Simulation summary

crystal  space group  case  method  remark  result
D019 Fe3Ge  -  (10-11) surface, terminated by 2 Fe over FeGe  r²SCAN  -  outer atoms move out from slab middle (Fe) -0.20 Å
Cs5At2Cl3  C2/m, #12  -  r2SCAN+rVV10  -  volume 49.3 Å³/atom
Zr2Ti3Ge4  Pnma  -  r²SCAN  -  volume 17.1 Å³/atom
Ti3NiPt2Ga2Al  Amm2, #38  -  r²SCAN  -  mean Bader basin volume (Ti) 10.1 Å³; mean Bader basin volume (Ni) 17.6 Å³; mean Bader basin volume (Pt) 24.1 Å³; mean Bader basin volume (Ga) 15.0 Å³; mean Bader basin volume (Al) 8.0 Å³
Al6VCrMn8  I4/mmm  -  PBEsol  doubtful  density of states within about 0.4 eV of the Fermi level 0.823 states/eV per atom; spin polarisation near the Fermi level -55.27 %; shear modulus (Hill average) 96.72 GPa; Young's modulus (Hill average) 247.0 GPa; elastic constant C11 319.6 GPa; elastic constant C12 101.4 GPa
Ag3BrCl2  Cc, #9  -  r2SCAN+rVV10  -  mean Bader basin volume (Ag) 19.3 Å³; mean Bader basin volume (Br) 28.9 Å³; mean Bader basin volume (Cl) 25.3 Å³
YNbRh2Sb2  Pmn2_1, #31  -  r2SCAN with spin–orbit coupling  The undoped crystal's own electrons and holes change the coefficient by 10 μV/K or more up to 10¹⁸ per cm³ at 600 K and up to 10¹⁹ at 900 K, and the second set's often at heavier doping and lower temperature too. Those values hang on the gap, and on giving electrons and holes the same relaxation time. HSE06 gives these bands a gap of 1.07 eV  undoped conductivity over relaxation time (600 K) 0.0052 ×10¹⁸ per Ω m s; undoped conductivity over relaxation time (900 K) 0.098 ×10¹⁸ per Ω m s
Cu3MgScSe4  P-43m, #215  -  r²SCAN  signs depend on the cell's orientation  electrons' part of the Pockels coefficient (r41) 1.02 pm/V